[PBEsol] rhombohedral Ag6TeS6 (No. 166): E_f = 0.02 eV/atom